DFT results

When SiO2 (amorphous) is measured, the surface ionisation energy is 9.4 eV.
Task: estimate the optB86b-vdW result for the (001) surface of SiO2 (space group P21/c) (4.1 Å film).
Answer: E_vac − E_VBM 8.4 eV

Task: estimate the r2SCAN with HSE06 band edges result for an oxygen-site vacancy in tetragonal sodium praseodymium oxide (NaPrO2) (space group I41/amd, #141) (growth conditions most conducive to defect formation) (remark: further charges may be stable).
Answer: energy of defect formation with the Fermi level at the gap centre 0.35 eV

Task: estimate the r2SCAN+rVV10 result for a (112)-oriented tetragonal chlorine monofluoride surface (space group I4mm, #107) (remark: perhaps lowered by a distortion).
Answer: surface formation energy 0.1 J/m^2

Q: What does r2SCAN meta-GGA give for hexagonal Pt-Ga compound PtGa (space group P63/mmc, #194)?
A: The real dielectric function ε1(633 nm) is -3.4 and the dielectric loss factor ε″ at 633 nm wavelength is 17.